Calculated properties

When Mn3Fe3Te2O16 in P1 is calculated with r2SCAN+U, the energy above the convex hull is 106 meV per atom, the ρ_calc is 5.07 g cm⁻³ and the formation enthalpy with spin-orbit coupling is -1.507 eV/atom. When In4S4TeSe in C2/m is calculated with r2SCAN, the V/N is 26.1 Å³ per atom.